First-principles data

crystal, symmetry, method, remark, result
Y8(CN2)3N6, P21/m, HSE06 hybrid DFT, -, unit cell volume 680.8 Å³; number of formula units Z 2
rhombohedral Al2As2K2O7, R-3m, r2SCAN+rVV10, -, volume of the conventional unit cell (hexagonal axes) 640.0 Å³; number of atoms in the cell 39
fcc Fe, Fm-3m, DFT (PBE), not the ground state, volume of the conventional unit cell (4 atoms) 42.09 Å³
monoclinic Mg2RhSi2, C2/m, r2SCAN meta-GGA, -, cell volume 333.6 Å³; number of atoms in the cell 20
hexagonal CoPd, P-6m2, EAM (force field), -, conventional cell volume 26.38 Å³; number of atoms in the cell 2
monoclinic AsCF5N2OTe2, P21/c, rVV10, -, volume of the unit cell 770.7 Å³; number of formula units Z 4; volume per atom 16.06 Å³
CuInGe2P4, I-4, HSE06 hybrid DFT, -, unit cell volume (Z = 2) 330.9 Å³; volume per atom 20.68 Å³
tetragonal AgBa2Sn7, P-4m2, r2SCAN meta-GGA, -, unit cell volume 313.7 Å³; number of formula units Z 1
HfRu2Se6, Pnnm, r2SCAN+rVV10, -, cell volume V 364.0 Å³; number of atoms in the cell 18
fluorite-type CoSi2, Fm-3m, revPBE, -, unit cell volume (12 atoms) 155.9 Å³
orthorhombic Cs2FeNiO4, Cmc21, r2SCAN+rVV10, -, unit cell volume (32 atoms) 596.5 Å³
orthorhombic CHfN3Ta3, Amm2, r2SCAN meta-GGA, -, conventional cell volume 176.7 Å³; number of atoms in the cell 16
cubic Cu3Ni, Pm-3m, r2SCAN+rVV10, -, unit cell volume 44.17 Å³; number of atoms in the cell 4
Cd2Ir2O7, Fd-3m, r2SCAN+rVV10, -, unit cell volume 1027 Å³; number of formula units Z 8; volume per atom 11.67 Å³
tetragonal CaLiP, P4/nmm, PET-MAD-S 1.6 (machine-learned potential), -, unit cell volume (Z = 2) 115.3 Å³; volume per atom 19.22 Å³
rhombohedral AuN4Sr8, R-3m, DFT-LDA, -, "unit cell volume (hexagonal axes, 39 atoms) 1020 Å³"